Calculated properties

G₀W₀@r2SCAN, before the exciton gives AgInTe2 in I-42d, No. 122 a calculated G₀W₀ quasiparticle gap (excitonic effects neglected) of 0.96 eV.
G₀W₀@r2SCAN, before the exciton predicts that Te4O9 in R-3, No. 148 has a calculated G₀W₀ quasiparticle gap (excitonic effects neglected) of 4.16 eV.